When TaNbVW (F-43m) is calculated with DFT (r2SCAN), the energy above the convex hull is 77 meV atom⁻¹, the cohesive energy is 6.80 eV/atom, the total density of states (TDOS) at EF is 0.84 per eV per atom, the unenhanced Sommerfeld coefficient γ is 7.88 mJ/(mol K²), the density ρ is 12.73 g/cm^3 and the DFT+SOC formation energy is -0.032 eV/atom. As measured, TaNbVW (Im-3m) has a density of 12.65 g/cm³ (polycrystal, as-cast). We ran DFT (r2SCAN) on IrCaB (Cmce) and found that its energy above the convex hull is 16 meV atom⁻¹, its cohesive energy is 5.77 eV/atom, its total density of states (TDOS) at EF is 0.29 per eV per atom, its unenhanced Sommerfeld coefficient γ is 2.04 mJ/(mol K²), its density ρ is 7.49 g/cm^3 and its DFT+SOC formation energy is -0.625 eV/atom. We ran DFT (r2SCAN) on CuFeZr₂ (P4/mmm) and found that its energy above the convex hull is 72 meV atom⁻¹, its cohesive energy is 5.08 eV/atom, its total density of states (TDOS) at EF is 0.82 per eV per atom, its unenhanced Sommerfeld coefficient γ is 7.72 mJ/(mol K²) and its density ρ is 7.38 g/cm^3. When AlIrRuY₂ (Imm2) is calculated with DFT (r2SCAN), the energy above the convex hull is 0.0 meV atom⁻¹, the cohesive energy is 5.82 eV/atom, the total density of states (TDOS) at EF is 0.47 per eV per atom, the unenhanced Sommerfeld coefficient γ is 5.60 mJ/(mol K²), the density ρ is 8.25 g/cm^3 and the DFT+SOC formation energy is -0.761 eV/atom.